Formula	Symmetry	Theory	Vibrational entropy (50 K) [J/(mol K)]	Vibrational entropy (100 K) [J/(mol K)]	Vibrational entropy (200 K) [J/(mol K)]	Vibrational entropy (298 K) [J/(mol K)]	Vibrational entropy (600 K) [J/(mol K)]	Vibrational entropy (1000 K) [J/(mol K)]
monoclinic Fe(SeO4)F	C2/c, no. 15	r2SCAN+U	10.5	37.1	93.1	140.0	242.2	326.2
B11 ZrAg	P4/nmm	DFT (r2SCAN)	8.8	28.2	57.4	76.2	110.4	135.6
triclinic copper tantalum oxide (CuTa2O6)	P-1, no. 2	DFT (r2SCAN)	13.5	46.8	117.9	178.2	309.6	418.5
BiSbTe2S	R3m	r2SCAN+rVV10	44.5	103.5	180.5	228.5	314.5	378.0